Computed values

* MnPb4 [Fmmm]: PBEsol+SOC (remark: not the ground state) total magnetic moment per formula unit 0.00 μB
* ScSbS3 [Pnma, no. 62]: hybrid DFT (HSE06) magnetic moment 0.00 μB/formula unit